Calculated properties

Within r²SCAN, orthorhombic Mg2Al4Ge5O18 [Cccm] is found to have a formation energy of -2.5 eV/atom.
triclinic LiAg2AuBr6 [P1] was studied in r2SCAN+rVV10, where its Au–Br nearest-neighbor distance equals 2.47 Å, its Li–Br nearest-neighbor distance equals 2.47 Å and its Ag–Br nearest-neighbor distance equals 2.64 Å.
Au2HgIn2Sn [R3m] was studied in r2SCAN with the coupling to phonons, where its γ (r2SCAN) equals 7.98 mJ/(mol K²).
thortveitite-type Cd2V2O7 (T = 300 K) was studied in r²SCAN, where its κL equals 2.6 W/m·K, its isotopically pure lattice thermal conductivity equals 2.6 W/m·K, its κph with boundary scattering for 100 nm grains equals 2.1 W/m·K, its lattice thermal diffusivity (D_lat) equals 1.2 mm²/s, its CV equals 2.24 MJ/(m³ K) and its anharmonic linewidth/frequency (heat-capacity-weighted, %) equals 5.0.
tetragonal Zn4SeTe3 [I-42m] was studied in PET-OMAD-S (machine-learned potential), where its GH equals 23.74 GPa, its VRH Young's modulus equals 61.73 GPa, its c11 equals 71.68 GPa, its c12 equals 41.83 GPa, its c13 equals 41.34 GPa and its c33 equals 71.19 GPa.
monoclinic GaSi3C3N [Pm] was studied in r²SCAN, where its elastic constant C11 equals 539 GPa, its elastic constant C12 equals 60.0 GPa, its elastic constant C13 equals 65.7 GPa, its elastic constant C22 equals 489 GPa, its elastic constant C23 equals 112 GPa and its elastic constant C33 equals 482 GPa.
Barium replacing aluminum in amorphous O60Al40 (site-to-site average) was studied in HSE06 (remark: this method missed its lab check; a learned potential made the glass; only 2 of 6 sites gave a value), where its vertical charge transition level above the VBM, charge -1 to 0 equals -0.10 eV and its unrelaxed charge transition level, energy below E_CBM, -1 → 0 in the -1 geometry equals 5.39 eV.
Experiment gives LiNbO3 (R3c) a longitudinal speed of sound of 7.4 km/s, a transverse speed of sound of 3.57 km/s and a Debye temperature of 503 K (diffraction, niobium-rich crystal, X-ray Debye-Waller factor). ilmenite LiNbO3 was studied in r²SCAN, where its ratio of bulk modulus to shear modulus equals 2.22, its P-wave velocity VP equals 5.73 km s⁻¹, its shear-wave speed cs equals 3.04 km s⁻¹, its Debye velocity equals 3.39 km s⁻¹, its Debye temperature equals 453 K and its minimum lattice thermal conductivity equals 1.3 W/m·K.
monoclinic LaHfZrN3 [P21/m] was studied in r²SCAN, where its Zr 4d orbital occupancy per atom equals 2.3, its centre of gravity of the occupied Zr 4d states with respect to the Fermi energy equals -3.60 eV, its N 2p orbital occupancy per atom equals 4.0 and its centre of gravity of the occupied N 2p states with respect to the Fermi energy equals -4.21 eV.
rhombohedral YScGa2N4 [R3m] was studied in r²SCAN, where its average electron effective mass equals 0.34 m0.
Within r2SCAN+rVV10, monoclinic Na2InPuBr8 [P2/m] is found to have a formation energy of -1.5 eV/atom.
Ag2ZnScF7 [Imm2] was studied in r²SCAN, where its strongest IR peak position equals 478 1/cm, its integrated IR intensity (strongest peak) equals 502 km/mol, its total IR intensity equals 3130 km/mol and its highest LO frequency of the IR-active modes equals 582 1/cm.